{"compound": "copper uranium fluoride (CuUF6)", "space_group": "#148", "method": "r2SCAN+rVV10", "magnetic moment [μB/formula unit]": 1.00}
{"compound": "intermetallic Co2NiAl4", "space_group": "#8", "method": "r²SCAN", "remark": "another spin order may be lower", "magnetic moment [μB/formula unit]": 1.49}
{"compound": "GSO (Gd2SiO5)", "method": "r²SCAN", "magnetic moment [μB/formula unit]": 0.00}
{"compound": "barium magnesium antimonide (BaMg2Sb2)", "space_group": "#164", "method": "HSE06", "magnetic moment [μB/formula unit]": 0.00}
{"compound": "sodium lithium beryllium nitride (NaLiBe2N2)", "space_group": "#4", "method": "r2SCAN+rVV10", "magnetic moment [μB/formula unit]": 0.00}
{"compound": "Li2In2TeS3", "space_group": "C2", "method": "r2SCAN+rVV10", "magnetic moment [μB/formula unit]": 0.00}
{"compound": "intermetallic LaZnGa", "space_group": "#194", "method": "r²SCAN", "magnetic moment [μB/formula unit]": 0.00}
{"compound": "Cs3Br2Cl", "space_group": "Immm", "method": "PBE", "magnetic moment [μB/formula unit]": 0.00}